Calculated properties

Formula & Symmetry & Functional & Remark & Total spin moment [μB per formula unit] \\
\hline
cubic Ir7Mg4Si6 & Im-3m & r2SCAN & - & 0.00 \\
tetragonal BFeTb & P4/nmm & r2SCAN & 4f moments left out; the magnetic order is undecided & 1.66 \\
hexagonal CuDy3S7Si & P63 & r2SCAN & 4f moments left out & 0.00 \\
orthorhombic Cu3Rb2Se3 & Cmcm & r²SCAN+rVV10 & - & 0.00 \\